Formula & Symmetry & Case & Theory & Remark & Result & measured \\
\hline
AgGa$_6$Sn & P$\bar{1}$ & - & r2SCAN & - & interband ε2 (0.5 eV) 169; interband ε2 (0.75 eV) 80; interband ε2 (1 eV) 46; interband ε2 (1.25 eV) 38; interband ε2 (1.5 eV) 33; interband ε2 (2 eV) 30 & - \\
PtAg$_4$Au & P4/mmm & - & r2SCAN & - & absorption of a small sphere in water (400 to 700 nm) 29 μm²/μm³; absorption of a small sphere in water (700 to 1350 nm) 2.8 μm²/μm³ & - \\
Sc$_8$As$_3$PSe$_4$ & R$\bar{3}$m & - & r2SCAN & - & resistivity times mean free path along worst axis 21.7 ×10⁻¹⁶ Ω m² & - \\
titanium(IV) sulfide & P6$_3$/mmc & - & r2SCAN+rVV10 shifted to the HSE06 gap & - & refractive index at long wavelengths 3.54; electronic permittivity 12.6; refractive index at 589 nm 3.91; birefringence at long wavelengths 0.935; birefringence at 589 nm 0.989; onset of direct absorption at 1 per μm 1.15 eV & TiS2 (P-3m1): refractive index = 3.7, electronic permittivity = 13.7 (in the basal plane, infrared reflectivity) \\
Ta2Co3Zn2 & R-3m & - & r2SCAN & - & Neel temperature 226 K; mean field temperature 281 K; Curie Weiss temperature 115 K; magnon bandwidth 185 meV; fastest magnon speed 42 km/s & - \\
murdochite-type Ni$_6$MnO$_8$ & - & - & r2SCAN & - & bulk modulus 187 GPa; shear modulus 91 GPa; Young's modulus 235 GPa & - \\
RbAl$_2$F$_7$ & P2/m & - & r2SCAN & - & hole mass (along [101]) 2.5 m_e; hole mass (along b) 14 m_e; hole mass (at 8° from [10−1]) 25 m_e & - \\
perovskite GdTiO$_3$ & - & - & r2SCAN+U & - & elastic constant (C11) 278 GPa; elastic constant (C12) 152 GPa; elastic constant (C13) 160 GPa; elastic constant (C22) 278 GPa; elastic constant (C23) 115 GPa; elastic constant (C33) 283 GPa & - \\
ZnAl$_2$GeN$_4$ & Pmn2$_1$ & (010) surface & r2SCAN & - & surface ionization energy 5.47 eV & - \\
Al$_5$P$_3$BiSb & R3m & - & AM05 & - & density of states within about 0.2 eV of the Fermi level 0.074 states/eV per atom & - \\
Ca$_2$FeO$_3$Br & P4/nmm & - & r2SCAN & - & formation energy -2.52 eV per atom & - \\
La$_4$NiAg & P2$_1$/m & - & r2SCAN & - & bulk modulus 33 GPa & - \\
YPd$_5$Al$_2$ & I4/mmm & (100) surface, 6.1 Å film & r2SCAN & - & surface energy 1.59 J/m² & - \\
ordered Hf$_{0.5}$Zr$_{0.5}$ & P$\bar{6}$m2 & - & r2SCAN & - & resistivity times mean free path along worst axis 15.6 ×10⁻¹⁶ Ω m² & - \\
C14H10Cl2N2O & P-1 & - & r2SCAN+rVV10 & - & distance to the next valence band 0.10 eV & - \\
In$_{0.9375}$Al$_{0.0625}$As$_{0.875}$Sb$_{0.125}$/In$_{0.8125}$Al$_{0.1875}$As$_{0.6875}$Sb$_{0.3125}$ heterostructure, (001) orientation, at the in-plane lattice constant of GaSb & - & - & HSE06 + SOC & - & electron barrier from the first layer into the second 0.277 eV; hole barrier from the first layer into the second -0.103 eV; calculated first layer's gap 0.250 eV; calculated second layer's gap 0.424 eV & - \\
Al$_2$GeSe$_4$ & Cccm & - & HSE06 & - & calculated least direct gap 2.21 eV; calculated band gap with spin-orbit coupling 2.15 eV & - \\
Fe3F8·2H2O & P-1 & - & r2SCAN+U & - & elastic constant (C44) 25.6 GPa; elastic constant (C55) 24.5 GPa; elastic constant (C66) 66.2 GPa; elastic constant (C14) 5.4 GPa; elastic constant (C15) 1.9 GPa; elastic constant (C16) -8.7 GPa & - \\
BaCuBiSe$_3$ & P2$_1$/m & - & LDA & doubtful: it includes the strain energy of another functional's geometry & formation energy -0.90 eV per atom & - \\
AgBi$_2$RhO$_6$ & R3 & - & HSE06 + SOC & - & undoped Seebeck coefficient with scattering by density of states (600 K) -637 μV/K; undoped Seebeck coefficient with scattering by density of states (900 K) -426 μV/K & - \\
hexagonal Ge2Sb2Te5 & P-3m1 & - & HSE06 + SOC & - & undoped carriers of each sign (300 K) 2.6e+18 per cm³; undoped carriers of each sign (600 K) 2.6e+19 per cm³; undoped carriers of each sign (900 K) 7.4e+19 per cm³ & - \\
ordered TiGe$_{0.5}$Si$_{0.5}$ & P2$_1$/m & - & r2SCAN & - & states at the Fermi level per eV per atom of its element (Ti 3d) 0.42; states at the Fermi level per eV per atom of its element (Ge 4s) 0.003; states at the Fermi level per eV per atom of its element (Ge 4p) 0.044; states at the Fermi level per eV per atom of its element (Si 3p) 0.039 & - \\
Hg$_3$SbI$_3$ & Pm & - & r2SCAN + SOC & - & r2SCAN gap with the coupling 0.63 eV & - \\
La$_2$YNi$_2$ & Cmmm & - & r2SCAN & - & interband ε2 (0.5 eV) 62; interband ε2 (0.75 eV) 53; interband ε2 (1 eV) 43; interband ε2 (1.25 eV) 34; interband ε2 (1.5 eV) 29; interband ε2 (2 eV) 21 & - \\